{"formula": "Ca4IrO6", "sg": "No. 167", "xc": "HSE06 hybrid DFT", "cell volume V (hexagonal axes) [Å³]": 842.2, "number of atoms in the cell": 66}
{"formula": "Ni2Sn", "sg": "P63/mmc", "xc": "SevenNet-0 (machine-learned potential)", "unit-cell volume [Å³]": 84.33, "number of formula units Z": 2}
{"formula": "W2ReSi6", "sg": "No. 71", "xc": "DFT (PBEsol)", "unit-cell volume (18 atoms) [Å³]": 238.1, "volume per atom [Å³]": 13.23}
{"formula": "ilmenite-type MnGeO3", "sg": "No. 148", "xc": "DFT (PBE)", "unit cell volume (hexagonal axes, 30 atoms) [Å³]": 323.2, "volume per atom [Å³]": 10.77}
{"formula": "Fr2LuAgBr6", "sg": "Fm-3m", "xc": "r2SCAN meta-GGA", "unit cell volume (40 atoms) [Å³]": 1412}
{"formula": "CaTiGeO5", "sg": "No. 15", "xc": "r2SCAN meta-GGA", "conventional cell volume [Å³]": 387.5, "number of formula units Z": 4}
{"formula": "NaNbO3", "sg": "No. 33", "xc": "DFT-LDA", "unit cell volume [Å³]": 226.3, "number of formula units Z": 4}
{"formula": "RuCu", "sg": "Cmmm", "xc": "PET-OMAD-S (machine-learned potential)", "cell volume V [Å³]": 51.07, "number of atoms in the cell": 4, "volume per atom [Å³]": 12.77}
{"formula": "Cs", "sg": "Im-3m", "xc": "PBE+D4", "unit-cell volume (2 atoms) [Å³]": 237.0}
{"formula": "VMnFe6", "sg": "No. 200", "xc": "r2SCAN meta-GGA", "cell volume V (8 atoms) [Å³]": 97.84}
{"formula": "SrMnSb2", "sg": "No. 129", "xc": "PET-OMat-S (machine-learned potential)", "unit cell volume (Z = 2) [Å³]": 219.7}
{"formula": "In5AlN4Sb2", "sg": "No. 156", "xc": "r²SCAN+SOC", "unit cell volume [Å³]": 230.7, "number of formula units Z": 1}